Computed values

CdOsBr$_{6}$ (space group R$\bar{3}$, rhombohedral) by r2SCAN -> unit-cell volume (hexagonal axes, Z = 3) 649.3 Å³
Mn2PtPd5 (space group P4/mmm) by r2SCAN -> unit-cell volume (Z = 1) 119.3 Å³, volume per atom 14.91 Å³
Ga$_{4}$AlAs$_{3}$Sb$_{2}$ (space group Imm2, orthorhombic) by r2SCAN -> unit cell volume 502.3 Å³, number of formula units Z 2
cubic HgTe (space group F$\bar{4}$3m, cubic) by PET-OMat-S (machine-learned potential) -> cell volume 296.6 Å³, number of atoms in the cell 8
Zr$_{2}$Fe$_{3}$Ge (space group P6$_{3}$/mmc, hexagonal) by r2SCAN -> cell volume 181.1 Å³, number of formula units Z 2, volume per atom 15.09 Å³
VSnS4 (space group P3m1) by PBE+D3(BJ) -> unit cell volume 119.4 Å³, number of atoms in the cell 6
Zn$_{2}$PN$_{3}$ (space group Cmc2$_{1}$, orthorhombic) by HSE06 -> unit cell volume (24 atoms) 251.7 Å³
PdRu (space group P$\bar{3}$m1, trigonal) by PBEsol -> unit cell volume 111.5 Å³, number of formula units Z 4
zinc-blende SiGe (space group F-43m) by PBE -> cell volume V 176.8 Å³, number of formula units Z 4
PdCl2 (space group Immm) by PBE -> unit cell volume 156.3 Å³, number of atoms in the cell 6
Co$_{3}$Pt$_{2}$ (space group P$\bar{3}$m1, trigonal) by EAM (force field) -> volume of the conventional unit cell 129.0 Å³, number of atoms in the cell 10
In$_{2}$Te$_{5}$ (space group I4/m, tetragonal) by LDA -> unit cell volume 443.9 Å³, number of formula units Z 2, volume per atom 31.70 Å³
ordered In$_{0.25}$Al$_{0.75}$P$_{0.75}$Sb$_{0.25}$ (space group R3m, rhombohedral) by r2SCAN -> cell volume V (hexagonal axes, 24 atoms) 572.9 Å³, volume per atom 23.87 Å³
RbNaCeO$_{3}$ (space group P2$_{1}$/m, monoclinic) by r2SCAN -> volume of the conventional unit cell (12 atoms) 220.8 Å³
Cs$_{2}$SrSn$_{2}$Se$_{3}$S (space group Cm, monoclinic) by HSE06 -> unit cell volume (18 atoms) 632.7 Å³
ordered Mg$_{0.75}$Zn$_{0.25}$Se (space group P$\bar{4}$3m, cubic) by r2SCAN -> volume of the conventional unit cell (8 atoms) 202.4 Å³